Computed values

## K2Mg2Si2O7 (space group P-31m)
MACE-MPA-0 (machine-learned potential) results
lowest optical phonon at the zone centre (negative if imaginary): 138.7 cm⁻¹

## RhSbSe4 (space group C2/m), sheet, 1 layer
r2SCAN results
remark: doubtful: it includes the strain energy of another functional's geometry
formation energy: -0.38 eV/atom

## trigonal KCr(SO4)2 (space group P-3, no. 147)
r2SCAN+U results
rms displacement at 298 K (O, c): 0.124 Å
rms displacement at 298 K (O, perpendicular to c): 0.102 Å

## rhombohedral SbTe3 (space group R-3m, no. 166), element: Te
r2SCAN, with a core hole results
mean Te 3d5/2 binding energy with a core hole: 572.79 eV
range of the Te 3d5/2 binding energies over the sites: 1.52 eV

## Sr3YTi2O9 (space group P-3m1)
HSE06 results
theoretical gap of one spin: 4.60 eV

## rhombohedral RbLi6IrO6 (space group R-3m, no. 166)
r2SCAN results
electron mass (in the ab plane): 15 m_e
electron mass (along c): 12 m_e

## orthorhombic KAgCO3 (space group Ibca, no. 73)
r2SCAN results
rms displacement at 298 K (K, a): 0.119 Å
rms displacement at 298 K (K, b): 0.136 Å
rms displacement at 298 K (K, c): 0.123 Å
rms displacement at 298 K (Ag, a): 0.147 Å
rms displacement at 298 K (Ag, b): 0.117 Å
rms displacement at 298 K (Ag, c): 0.114 Å

## trigonal KGaSiO4 (space group P31c, no. 159)
r2SCAN results
electron density of states mass: 0.48 m_e
effective density of conduction states at 300 K: 8.4e+18 per cm³
distance to the next conduction band: 1.62 eV
hole mass: 3.7 m_e
hole density of states mass: 6.6 m_e
effective density of valence states at 300 K: 4.3e+20 per cm³